Calculated properties

[HSE06] ScNbO4 (Pnc2), interstitial H: transition level above valence band (+1/0) = 4.14 eV, transition level below conduction band (+1/0) = 0.78 eV
[r2SCAN] α-quartz silicon(IV) oxide (P3₂21), Cu interstitial (Cuᵢ): transition level above valence band (+2/+1) = 0.52 eV
[HSE06] KSnPS₄ (P2₁/c), N substituting for S (NS), site 4e at 0.13 0.08 0.93 (remark: further charges may be stable): transition level above valence band (+1/-1) = 0.64 eV, transition level below conduction band (+1/-1) = 1.92 eV
[r2SCAN+rVV10 with HSE06 band edges] 1T-zirconium disulphide, F substituting for S (FS) (remark: further charges may be stable): transition level above valence band (+1/0) = 1.66 eV, transition level below conduction band (+1/0) = 0.02 eV
[r2SCAN+rVV10 with HSE06 band edges] Sc₂TeS₂ (Immm), Te vacancy (VTe) (remark: further charges may be stable): transition level above valence band (+2/+1) = 1.43 eV, transition level below conduction band (+2/+1) = 0.10 eV, transition level above valence band (+1/0) = 1.50 eV, transition level below conduction band (+1/0) = 0.03 eV
[DD-RSH-CAM] Ag2Ti4O9 (C2/m), Co on Ti's site, site 4i at 0.3 0 0.61: transition level above valence band (-2/-3) = 3.39 eV, transition level below conduction band (-2/-3) = 0.85 eV
[HSE06] Hg3CdS4 (I-42m), S vacancy (remark: further charges may be stable): transition level above valence band (+2/+1) = 0.81 eV, transition level below conduction band (+2/+1) = 0.01 eV, transition level above valence band (+1/0) = 0.82 eV, transition level below conduction band (+1/0) = 0.00 eV
[r2SCAN with HSE06 band edges] BaZn₃V₂O₈(OH)₂ (R3̄m), vanadium vacancy (Vac_V) (remark: By its imaginary polar vibration the perfect crystal would distort at 0 K, and these numbers are for the undistorted form): transition level above valence band (+2/+1) = 1.85 eV, transition level below conduction band (+2/+1) = 2.81 eV
[r2SCAN+rVV10 with HSE06 band edges] BiSbTe₃ (R3m), Sn substituting for Bi (SnBi): transition level above valence band (0/-1) = 0.00 eV, transition level below conduction band (0/-1) = 0.64 eV
[HSE06] ZnAs2 (P43212), Zn vacancy (remark: further charges may be stable): transition level above valence band (-1/-2) = 0.68 eV, transition level below conduction band (-1/-2) = 1.05 eV
[r2SCAN with HSE06 band edges] K₂Zr(BO₃)₂ (R3̄m), Be substituting for B (BeB) (remark: further charges may be stable): transition level above valence band (0/-1) = 1.06 eV, transition level below conduction band (0/-1) = 4.24 eV
[r2SCAN with HSE06 band edges] BaZn(BO3)F (P-6), Ho on Ba's site (remark: 4f levels left out): transition level above valence band (+1/-1) = 4.51 eV, transition level below conduction band (+1/-1) = 0.96 eV